Computed values

| Formula | Symmetry | Case | Method | Remark | Result |
|---|---|---|---|---|---|
| MgHg3Se4 | I-42m | holes | HSE06+SOC | - | thermopower at 900 K for a doping level of 1e+18 cm⁻³ 228 μV K⁻¹; thermopower at 900 K for a doping level of 1e+19 cm⁻³ 470 μV K⁻¹; thermopower at 900 K for a doping level of 1e+20 cm⁻³ 285 μV K⁻¹; thermopower at 900 K for a doping level of 1e+21 cm⁻³ 129 μV K⁻¹ |
| LaCu2 | P6/mmm | - | r2SCAN meta-GGA | - | vibrational free energy at 50 K 20 meV per atom; vibrational free energy at 100 K 14 meV per atom; vibrational free energy at 200 K -13 meV per atom; vibrational free energy at 298 K -52 meV per atom; vibrational free energy at 600 K -215 meV per atom; vibrational free energy at 1000 K -491 meV per atom |
| Ba2CaAl2P4 | C2/m | C replacing P (CP), site 4i at 0.21 0 0.17 | DD-RSH-CAM | - | trap level E_t − E_v (0/−) 0.04 eV; trap depth E_c − E_t (0/−) 1.08 eV |
| SiP | R3m | - | r2SCAN+rVV10 shifted to the HSE06 gap | - | long-wavelength index of refraction 3.00; ε_inf 8.99; index of refraction at 589 nm 3.28; long-wavelength Δn 0.231; optical birefringence at 589 nm 0.248; E_onset (direct absorption, α = 1/μm) 2.69 eV |
| MgAg6Al | P-6m2 | - | DFT (PBEsol) | - | bulk modulus 108 GPa |
| Na2S5 | Pnma | (010) surface, another cut | r2SCAN meta-GGA | - | surface energy σ 0.3 J m⁻² |
| Na3SiS3 | P21/c | - | r2SCAN meta-GGA | - | effective mass of holes at 16° to the bc-plane normal 0.58 m_e; m_h* along b 2.1 m_e; valence-band hole effective mass at an angle of 16° to c 3.1 m_e |
| TlPuSiS4 | P-1 | - | r2SCAN+rVV10 | - | effective mass of holes at 2° to the ac-plane normal 11 m_e; m_h* (4° from a) 39 m_e |
| PbBi2Se4 | R-3m | - | r2SCAN+rVV10 | - | formation energy -0.5 eV/atom |
| LaPtGa3 | I-4m2 | - | r2SCAN meta-GGA | - | La 5d projected DOS at the Fermi level (states/eV per La atom) 0.62; La 4f projected DOS at the Fermi level (states/eV per La atom) 0.084; Pt 5d projected DOS at the Fermi level (states/eV per Pt atom) 0.29; Ga 4s projected DOS at the Fermi level (states/eV per Ga atom) 0.032; Ga 4p projected DOS at the Fermi level (states/eV per Ga atom) 0.26 |
| double perovskite Sr2MgWO6 | I4/m | Sr vacancy (VSr) | r2SCAN with HSE06 band edges | further charges may be stable | trap level E_t − E_v (2+/−) 0.69 eV; trap depth E_c − E_t (2+/−) 3.77 eV; trap level E_t − E_v (−/2−) 1.12 eV; trap depth E_c − E_t (−/2−) 3.34 eV |
| Sn4SbSeS2 | P2/m | - | r2SCAN+rVV10 | - | resistivity × MFP, worst axis 25.4 ×10⁻¹⁶ Ω m² |
| Hf2Ta2WRu | P4/mmm | 1 + 1 superlattice | r2SCAN meta-GGA | - | cell volume per atom 18 A^3/atom |
| IrPtCu | P4/nmm | - | r2SCAN meta-GGA | - | lowest zone-center optical phonon frequency (negative if imaginary) 75.77 cm-1 |
| Ca2PoF2 | I4/mmm | - | r2SCAN meta-GGA | - | splitting of the top two valence bands 1.87 eV |
| CaHgF6 | R-3 | - | HSE06 hybrid DFT | - | computed band gap 2.4 eV |
| Na2VPN4 | I-4 | - | r2SCAN meta-GGA | - | energy above the convex hull 10 meV per atom; E_coh 4.52 eV/atom; volumetric mass density 3.09 g/cc |
| Ba5Bi2O2 | P4/mmm | - | r2SCAN+SOC | The undoped crystal's own electrons and holes change the coefficient by 10 μV/K or more up to 10¹⁸ per cm³ at 300 K, up to 10¹⁹ at 600 K and up to 10¹⁹ at 900 K, and the second set's often at heavier doping and lower temperature too. Those values hang on the gap, and on giving electrons and holes the same relaxation time. r2SCAN usually makes a gap too narrow. HSE06 gives these bands a gap of 0.16 eV | Seebeck coefficient α at 600 K without doping 11 μV K⁻¹; Seebeck coefficient α at 900 K without doping 15 μV K⁻¹ |
| BaNiN | P4/mmm | - | r2SCAN meta-GGA | - | EFG V_zz (Ba) 30.3 ×10²¹ V/m²; asymmetry parameter of the electric field gradient at Ba 0.00; magnitude of C_Q(Ba) 173 MHz; Ba NQR frequency ν_NQR (highest line) 86.4 MHz; EFG V_zz (Ni) -2.98 ×10²¹ V/m²; asymmetry parameter of the electric field gradient at Ni 0.00 |
| ordered Mn2Ga0.5Al2.5 | C2/m | (100) facet, 11.8 Å film | r2SCAN meta-GGA | - | E_vac − E_F 4.6 eV |
| PdAuF6 | P21/c | - | r2SCAN meta-GGA | - | energy above the convex hull 60 meV per atom; E_coh 2.86 eV/atom; volumetric mass density 6.13 g/cc; formation enthalpy with spin-orbit coupling -1.265 eV/atom |
| Sc2Sb | P4/nmm | (100) facet, top layer Sc2Sb, then Sc2Sb | r2SCAN meta-GGA | - | atom-projected moment m of the Sc atoms closest to the surface 0.30 μB |
| Mg2LiNi | P4/mmm | on the lattice of Mg2PdNi | r2SCAN meta-GGA | - | density of states within about 0.2 eV of the Fermi energy 0.455 states/eV per atom; largest on-site spin moment 0.000 μB; intraband plasma frequency ω_p (isotropic average) 6.223 eV; unscreened plasma energy in the basal plane 6.451 eV; Drude plasma energy ħω_p along the c axis 5.740 eV; product of resistivity and electron mean free path, averaged over directions 9.385 10⁻¹⁶ Ω m² |
| Rb2AuCdO | P21/m | - | r2SCAN+rVV10 | - | optical dielectric constant (real part, 633 nm) 4.8; optical dielectric constant (imaginary part, 633 nm) 1.6 |
| Rh5In6 | Immm | (001) facet, 20.3 Å film | r2SCAN+SOC | - | computed band gap 0.0 eV |
| Ta4Cr | I4/m | - | HSE06 hybrid DFT | - | density of states within about 0.2 eV of the Fermi energy 0.778 states/eV per atom |
| La3CuGeSe7 | P63 | Cu-on-La antisite defect (CuLa) | r2SCAN+rVV10 with HSE06 band edges | - | trap level E_t − E_v (−/2−) 0.82 eV; trap depth E_c − E_t (−/2−) 1.33 eV |
| LiCaMnCl5 | C2/c | - | r2SCAN+U+rVV10 | - | largest sphere-integrated spin magnetic moment 4.34 μB |
| Nb3CoN | Cmcm | - | r2SCAN meta-GGA | - | log-log slope of magnetic moment versus volume 2.14 |
| ZnAlAsSe | Pmm2 | - | r2SCAN meta-GGA | - | shear modulus G 36 GPa; Young modulus 91.9 GPa |
| Y2Co2Si2C | C2/m | - | r2SCAN meta-GGA | - | ⟨V_Bader⟩(Y) 14.5 Å3; ⟨V_Bader⟩(Co) 13.6 Å3; ⟨V_Bader⟩(Si) 18.9 Å3; ⟨V_Bader⟩(C) 12.8 Å3 |
| C6H10N4O8S2Zn | P-1 | - | r2SCAN+rVV10 | - | O–H nearest-neighbor distance 0.97 Å; N–H nearest-neighbor distance 1.02 Å; C–H nearest-neighbor distance 1.08 Å; C–N nearest-neighbor distance 1.33 Å; nearest-neighbour spacing d(C–C) 1.39 Å; O–S nearest-neighbor distance 1.45 Å |